Simulation summary

## triclinic calcium magnesium pyrophosphate (CaMgP₂O₇) (space group P1̄), (101) surface plane, outermost layer 2 O, subsurface Mg, from the bulk band edges
DFT-r2SCAN results
surface IP: 7.85 eV

## monoclinic Cr₂Ag₂GeS₆ (space group C2/m), (010) surface plane, outermost layer AgCr, subsurface 2 S, from the bulk band edges
DFT-r2SCAN results
surface IP: 5.89 eV

## orthorhombic BaH₂TeO₂F₄ (space group Pmn2₁), (100) surface plane, 16.4 Å slab
rMS-RPBEl results
surface IP: 6.76 eV

## BeSnSb2 (space group I-42d), (101) surface, ending in Sn over Sb, from the bulk band edges
DFT-HSE06 results
surface IP: 4.54 eV

## tetragonal Zn₅SeS₄ (space group I4̄m2), (001) surface plane, outermost layer half a layer of Zn, subsurface Se, from the bulk band edges
DFT-r2SCAN results
surface IP: 5.66 eV

## orthorhombic Cd₂HgS₃ (space group Cmc2₁), (100) surface plane, outermost layer CdS, subsurface HgS, from the bulk band edges
r2SCAN+rVV10 results
surface IP: 6.03 eV

## NiB4O7 (space group Cmcm), (100) surface, ending in O over B, from the bulk band edges
r2SCAN+U results
surface IP: 9.81 eV

## monoclinic Ag₅LaBa₂S₆ (space group C2/m), (010) surface plane, outermost layer Ag5LaBa2S6, subsurface Ag5LaBa2S6, from the bulk band edges
DFT-HSE06 results
surface IP: 4.99 eV

## triclinic sodium manganese pyrophosphate (Na₂MnP₂O₇) (space group P1̄), (011̄) surface plane, outermost layer NaO, subsurface O, from the bulk band edges
DFT-HSE06 results
surface IP: 6.60 eV

## orthorhombic ZnGeAsP (space group I2₁2₁2₁), (011) surface plane, outermost layer half a layer of As, subsurface Zn, from the bulk band edges
DFT-r2SCAN results
surface IP: 4.71 eV

## elpasolite-type InAgCs₂F₆, (110) surface plane
DFT-r2SCAN results
surface IP: 6.25 eV

## orthorhombic AlYN₂ (space group Pna2₁), (010) surface plane, 14.0 Å slab
DFT-HSE06 results
surface IP: 4.51 eV

## tetragonal Ga₂GeS (space group I4̄2d), (110) surface plane
DFT-r2SCAN results
surface IP: 5.13 eV

## Zn2SnSiP4 (space group I-4), (101) surface, ending in half a plane of Zn over P, from the bulk band edges
DFT-HSE06 results
surface IP: 5.41 eV

## monoclinic SnTiS₄ (space group P2₁/c), (001) surface plane, 6.1 Å slab
DFT (LDA) results
remark: doubtful: the cells may differ in a second way, such as a distortion that only some of them made, so their differences needn't come from the stated change
surface IP: 5.41 eV

## RuSeTe (space group P21/c), (010) surface, 12.3 Å film
DFT-HSE06 results
surface IP: 5.12 eV